crystal & space group & functional & result \\
\hline
La$_3$SnSe$_3$ & C2 & r2SCAN+rVV10 & conventional cell volume (Z = 4) 786.0 Å³ \\
K$_3$CrF$_7$ & P4/mbm & DFT-PBE & conventional cell volume 363.5 Å³; number of formula units Z 2; volume per atom 16.52 Å³ \\
Sb$_4$Si$_3$O$_{12}$ & I-43d & DFT-PBE & conventional cell volume 1140 Å³; number of atoms in the cell 76 \\
BeHgSn2As4 & I-42m & DFT-r2SCAN & conventional cell volume (16 atoms) 400.7 Å³ \\
BaCeO$_3$ & Pnma & DFT-HSE06 & conventional cell volume (20 atoms) 338.2 Å³ \\
EuPdH$_2$ & P4/mmm & DFT-r2SCAN & conventional cell volume 52.24 Å³; number of atoms in the cell 4 \\
Ta$_2$CoSi$_2$ & C2/m & DFT-r2SCAN & conventional cell volume (20 atoms) 277.8 Å³; volume per atom 13.89 Å³ \\
La5Al2Sb & I4/mcm & DFT-r2SCAN & conventional cell volume (32 atoms) 1012 Å³ \\
SrRh$_2$Ge$_2$ & I4/mmm & SevenNet-0 (machine-learned potential) & conventional cell volume (Z = 2) 196.3 Å³; volume per atom 19.63 Å³ \\
HfSSe & P3m1 & r2SCAN+D3(BJ) & conventional cell volume (Z = 4) 284.6 Å³ \\
MgZnSe$_2$ & Pmn2$_1$ & WC & conventional cell volume 196.8 Å³; number of formula units Z 2; volume per atom 24.61 Å³ \\
W$_2$AlC & P6$_3$/mmc & DFT-PBEsol & conventional cell volume 104.5 Å³; number of formula units Z 2 \\
Sr$_3$Pb$_2$O$_7$ & I4/mmm & MACE-MPA-0 (machine-learned potential) & conventional cell volume (Z = 2) 391.0 Å³ \\
K$_3$Al$_{12}$O$_4$N$_{10}$ & P-42m & DFT-r2SCAN & conventional cell volume (Z = 1) 462.3 Å³ \\
Mn$_6$Ga$_2$N & P4/mmm & DFT-r2SCAN & conventional cell volume (9 atoms) 122.6 Å³ \\
Zr$_5$N$_6$ & P-3m1 & DFT-r2SCAN & conventional cell volume (11 atoms) 135.1 Å³ \\
YNi3ZnAl & P2/m & DFT-r2SCAN & conventional cell volume (Z = 1) 87.12 Å³; volume per atom 14.52 Å³ \\
Mg$_5$B$_4$ & P-3m1 & DFT-r2SCAN & conventional cell volume (9 atoms) 122.9 Å³; volume per atom 13.65 Å³ \\
HfS & I4$_1$md & MS1 & conventional cell volume 135.3 Å³; number of atoms in the cell 8 \\
V$_4$MnFe$_2$ & P4/mmm & DFT-r2SCAN & conventional cell volume (14 atoms) 179.8 Å³ \\
Tl$_2$GeTeO$_6$ & R3 & DFT-r2SCAN & conventional cell volume (hexagonal axes, Z = 3) 526.2 Å³; volume per atom 17.54 Å³ \\
Zr2BeB3 & P6/mmm & DFT-r2SCAN & conventional cell volume (12 atoms) 131.8 Å³; volume per atom 10.98 Å³ \\
Ga$_3$AlP$_3$As & Pmm2 & DFT (LDA) & conventional cell volume 162.9 Å³; number of formula units Z 1; volume per atom 20.36 Å³ \\
Ga$_5$As$_3$Se$_3$ & Pmm2 & PET-OMAD-S (machine-learned potential) & conventional cell volume 261.1 Å³; number of atoms in the cell 11; volume per atom 23.74 Å³ \\